At the r²SCAN level, Bi-alloyed PdSn4 (Bi site fraction 3/16 on the Sn sublattice) shows a volume change vs. the unreacted elements of -5.66 %, an enthalpy of formation from the elements of -0.211 eV/atom and a signed distance to the convex hull of competing phases (negative if stable) of 0.040 eV/atom.

At the r²SCAN level, NbPt5 in Cmmm shows an E above hull of 15 meV per atom, a cohesive energy (E_coh) of 6.33 eV per atom, a DOS(EF) of 0.75 per eV per atom, a bare Sommerfeld coefficient of 10.56 mJ/(mol K²), a crystallographic density Dx of 19 g/cc and an E_form (SOC) of -0.501 eV per atom.

At the r²SCAN level, Ag2Mn3S6 in C2/m shows an E above hull of 14 meV per atom, a cohesive energy (E_coh) of 3.67 eV per atom, a DOS(EF) of 0.15 per eV per atom, a bare Sommerfeld coefficient of 4.0 mJ/(mol K²) and a crystallographic density Dx of 4.60 g/cc.

At the r²SCAN level, Sm2O3 in Ia-3 shows a heat capacity at constant volume (50 K) of 19.0 J/(mol K), a heat capacity at constant volume (100 K) of 47.5 J/(mol K), a heat capacity at constant volume (200 K) of 86.0 J/(mol K), a heat capacity at constant volume (298 K) of 103.5 J/(mol K), a heat capacity at constant volume (600 K) of 118.5 J/(mol K) and a heat capacity at constant volume (1000 K) of 122.5 J/(mol K). Experiment gives it a heat capacity of 114 J/(mol K) (Mn2O3 type, 298 K).

At the r²SCAN level, AsBa2CaO6 in Fm-3m shows an E above hull of 111 meV per atom, a cohesive energy (E_coh) of 5.09 eV per atom, a DOS(EF) of 0.52 per eV per atom, a bare Sommerfeld coefficient of 12.4 mJ/(mol K²) and a crystallographic density Dx of 5.75 g/cc.

According to r²SCAN, Pt3Si2 in Cmcm has an E above hull of 71 meV per atom, a cohesive energy (E_coh) of 5.94 eV per atom, a DOS(EF) of 0.30 per eV per atom, a bare Sommerfeld coefficient of 3.55 mJ/(mol K²), a crystallographic density Dx of 14.21 g/cc and an E_form (SOC) of -0.634 eV per atom.

According to PBEsol+DMFT, Al3Co in P6_3/mmc (+1.5% uniaxial strain along [0001]) has an electronic specific heat coefficient of 1.952 mJ/(mol K²).

At the r²SCAN level, AsNiSc in P6_3mc shows an E above hull of 30 meV per atom, a cohesive energy (E_coh) of 4.91 eV per atom, a DOS(EF) of 0.08 per eV per atom, a bare Sommerfeld coefficient of 0.60 mJ/(mol K²) and a crystallographic density Dx of 6.41 g/cc.

According to r²SCAN, CTaV in P3m1 has an E above hull of 58 meV per atom, a cohesive energy (E_coh) of 7.32 eV per atom, a DOS(EF) of 0.30 per eV per atom, a bare Sommerfeld coefficient of 2.10 mJ/(mol K²), a crystallographic density Dx of 10.92 g/cc and an E_form (SOC) of -0.582 eV per atom.

At the r²SCAN level, GaMg2Si in Amm2 shows an E above hull of 46 meV per atom, a cohesive energy (E_coh) of 2.86 eV per atom, a DOS(EF) of 0.16 per eV per atom, a bare Sommerfeld coefficient of 1.48 mJ/(mol K²) and a crystallographic density Dx of 3.17 g/cc.

At the r²SCAN level, La2NiRh2 in Immm shows an E above hull of 74 meV per atom, a cohesive energy (E_coh) of 5.27 eV per atom, a DOS(EF) of 0.49 per eV per atom, a bare Sommerfeld coefficient of 5.80 mJ/(mol K²) and a crystallographic density Dx of 8.69 g/cc.

According to r2SCAN+rVV10, Sn2SbSe in P4mm has an E above hull of 36 meV per atom, a cohesive energy (E_coh) of 3.32 eV per atom, a DOS(EF) of 0.25 per eV per atom, a bare Sommerfeld coefficient of 2.40 mJ/(mol K²), a crystallographic density Dx of 6.45 g/cc and an E_form (SOC) of -0.204 eV per atom.

At the PBEsol+DMFT level, Co2Cu2In3Sn in Pmm2 (on the lattice of Cu2Au2In3Sn) shows an electronic specific heat coefficient of 67.848 mJ/(mol K²).

At the r2SCAN+U level, mullite-type Mn2NdO5 shows a vib. entropy (50 K) of 5.6 J/(mol K), a vib. entropy (100 K) of 26.4 J/(mol K), a vib. entropy (200 K) of 81.6 J/(mol K), a vib. entropy (298 K) of 134.4 J/(mol K), a vib. entropy (600 K) of 252.8 J/(mol K) and a vib. entropy (1000 K) of 349.6 J/(mol K).

At the r²SCAN level, CaLaNi4Ge4 in P4/mmm shows an E above hull of 6 meV per atom, a cohesive energy (E_coh) of 4.64 eV per atom, a DOS(EF) of 0.73 per eV per atom, a bare Sommerfeld coefficient of 17.1 mJ/(mol K²) and a crystallographic density Dx of 6.93 g/cc.

According to PBEsol+DMFT, the (001) surface of CrIr2 in Cmcm (4.2 Å film) has an electronic specific heat coefficient of 14.850 mJ/(mol K²).

According to r²SCAN, lithium tantalate (LiTaO3) in P-1 has a vib. entropy (50 K) of 7.5 J/(mol K), a vib. entropy (100 K) of 22.5 J/(mol K), a vib. entropy (200 K) of 58.5 J/(mol K), a vib. entropy (298 K) of 91.0 J/(mol K), a vib. entropy (600 K) of 164.5 J/(mol K) and a vib. entropy (1000 K) of 225.0 J/(mol K). Experimentally, LiTaO3 (hexagonal, R3c) has a standard entropy of 90 J/(mol K) (298 K).

According to r²SCAN, Ag6O8SeSi in I4_1/amd has an E above hull of 0.0 meV per atom, a cohesive energy (E_coh) of 3.82 eV per atom, a DOS(EF) of 0.018 per eV per atom, a bare Sommerfeld coefficient of 0.6 mJ/(mol K²) and a crystallographic density Dx of 6.55 g/cc.

According to r²SCAN, CrPTa in Pnma has a vib. entropy (50 K) of 4.2 J/(mol K), a vib. entropy (100 K) of 18.9 J/(mol K), a vib. entropy (200 K) of 49.8 J/(mol K), a vib. entropy (298 K) of 73.8 J/(mol K), a vib. entropy (600 K) of 122.4 J/(mol K) and a vib. entropy (1000 K) of 159.6 J/(mol K).

At the r²SCAN level, CuGaSr6 in Amm2 shows an E above hull of 80 meV per atom, a cohesive energy (E_coh) of 2.26 eV per atom, a DOS(EF) of 0.68 per eV per atom, a bare Sommerfeld coefficient of 12.80 mJ/(mol K²) and a crystallographic density Dx of 2.94 g/cc.

At the r²SCAN level, F2MgMnO8P2V in P-1 shows an E above hull of 44 meV per atom, a cohesive energy (E_coh) of 5.39 eV per atom, a DOS(EF) of 0.19 per eV per atom, a bare Sommerfeld coefficient of 6.8 mJ/(mol K²) and a crystallographic density Dx of 3.39 g/cc.

According to r²SCAN, CaPtInSn in C2/m has an E above hull of 0.0 meV per atom, a cohesive energy (E_coh) of 4.17 eV per atom, a DOS(EF) of 0.29 per eV per atom, a bare Sommerfeld coefficient of 2.76 mJ/(mol K²), a crystallographic density Dx of 8.59 g/cc and an E_form (SOC) of -0.801 eV per atom.

At the r²SCAN level, Ag4Al7 in P1 shows an E above hull of 56 meV per atom, a cohesive energy (E_coh) of 3.30 eV per atom, a DOS(EF) of 0.30 per eV per atom, a bare Sommerfeld coefficient of 7.8 mJ/(mol K²) and a crystallographic density Dx of 5.70 g/cc.

According to PBEsol + spin-orbit coupling, Au in Fm-3m has an electron–phonon coupling constant λ of 0.19, a superconducting transition temperature of 0.00 K, a Tc^aniso of 0.00 K, a γ (with electron-phonon mass enhancement) of 0.84 mJ/(K² mol of formula units), a DOS at EF summed over both spin channels of 0.30 per eV per atom and a plasma frequency of 8.6 eV. In the lab, it shows an electron–phonon coupling constant of 0.13 (femtosecond pump-probe reflectivity), a Sommerfeld coefficient of 0.699 mJ/(mol K²) (low-temperature calorimetry) and a plasma energy of 9 eV.